First-principles data

* intermetallic Sc₃TaSn₂ in P3̄m1: r²SCAN volume of the conventional unit cell (Z = 1) 127.4 Å³, volume per atom 21.23 Å³
* Mg₂CdTe₃ (magnesium cadmium telluride) in Cmc2₁: r²SCAN volume of the conventional unit cell (Z = 4) 822.9 Å³
* intermetallic HfZrLi₂ in P4mm: rev-vdW-DF2 volume of the conventional unit cell 86.12 Å³, number of formula units Z 1
* Cu₃I₂Cl in C2/m: HSE06+D3 volume of the conventional unit cell (24 atoms) 568.1 Å³
* Y₃GaO (yttrium gallium oxide) in Pm3̄m: r²SCAN volume of the conventional unit cell 103.0 Å³, number of atoms in the cell 5, volume per atom 20.60 Å³
* AgCuBr₆ (silver copper bromide) in P312: SevenNet-l3i5 (machine-learned potential) (remark: doubtful: it relaxed to a cell whose proportions differ from the given one's by over 8%) volume of the conventional unit cell (Z = 1) 215.1 Å³
* intermetallic TiRh₂Sn in I4/mmm: AM05 volume of the conventional unit cell (8 atoms) 121.6 Å³
* K4FeTe3 in P21/m: r²SCAN volume of the conventional unit cell 655.0 Å³, number of formula units Z 2
* SrCaGeS₄ in Fdd2: r²SCAN volume of the conventional unit cell 1475 Å³, number of atoms in the cell 56
* silver(II) oxide in P4₂/mmc: MACE-MPA-0 (machine-learned potential) volume of the conventional unit cell 59.74 Å³, number of formula units Z 2
* Zr2NiP2 in P63/mmc: r²SCAN volume of the conventional unit cell (10 atoms) 160.5 Å³
* Sr₄Au₄AsPBi₂ in P3m1: GGA-PBEsol volume of the conventional unit cell 314.8 Å³, number of formula units Z 1
* Zr₂Pt₂GePb in R3m: SevenNet-0 (machine-learned potential) volume of the conventional unit cell (hexagonal axes) 388.2 Å³, number of formula units Z 3
* AcTc₄Si₂ (actinium technetium silicide) in Cmmm: r²SCAN volume of the conventional unit cell (Z = 2) 250.0 Å³
* RuNi3 in Pmmn: PET-OMat-S (machine-learned potential) volume of the conventional unit cell 92.94 Å³, number of atoms in the cell 8, volume per atom 11.62 Å³
* intermetallic Zr₂CoAl₈ in P4/mmm: r²SCAN volume of the conventional unit cell 179.9 Å³, number of atoms in the cell 11, volume per atom 16.35 Å³